## Ge4SeTe3 (Pm)
DFT (PBEsol) results
volume of the unit cell: 201.3 Å³
number of atoms in the cell: 8

## NbTaC2 (Pmma)
DFT (PBE) results
unit cell volume: 89.83 Å³
number of formula units Z: 2

## HfSc2SrO6 (R32)
DFT (r2SCAN) results
unit cell volume (hexagonal axes, Z = 3): 380.6 Å³
volume per atom: 12.69 Å³

## C16H12Te2 (P21)
r2SCAN+D3(BJ) results
unit cell volume (60 atoms): 707.8 Å³
volume per atom: 11.80 Å³

## cubic TaScPb2O6 (Fm-3m)
DFT (PBE) results
conventional cell volume: 552.1 Å³
number of atoms in the cell: 40

## Ir24Ho8B5 (Pm-3m)
DFT (r2SCAN) results
cell volume (37 atoms): 556.5 Å³

## Li3MgCd4 (P-4m2)
DFT (r2SCAN) results
unit-cell volume (Z = 1): 151.1 Å³
volume per atom: 18.89 Å³

## AlCuBr4 (I-4)
hybrid DFT (HSE06) results
unit cell volume (12 atoms): 384.0 Å³
volume per atom: 32.00 Å³

## K3RbBr4 (Pm-3m)
DFT (PBEsol) results
unit cell volume (8 atoms): 292.8 Å³

## Sc2CaSrAs2O2 (Pm)
MACE-MPA-0 (machine-learned potential) results
cell volume V (8 atoms): 176.4 Å³
volume per atom: 22.05 Å³

## InLuS2 (R3m)
DFT (r2SCAN) results
conventional cell volume (hexagonal axes): 296.3 Å³
number of atoms in the cell: 12
volume per atom: 24.69 Å³

## PdMgTe (F-43m)
DFT (r2SCAN) results
cell volume V (12 atoms): 257.4 Å³

## Mg3Cd3S4Se2 (P3m1)
DFT (PBEsol) results
unit cell volume (12 atoms): 298.2 Å³

## Ga2RuZr6 (P-62m)
SevenNet-l3i5 (machine-learned potential) results
unit cell volume (9 atoms): 186.2 Å³
volume per atom: 20.69 Å³

## NiZr3 (I-42m)
DFT (r2SCAN) results
conventional cell volume (Z = 8): 628.8 Å³

## PdNi6Co (P4/mmm)
DFT (r2SCAN) results
unit-cell volume (Z = 1): 89.36 Å³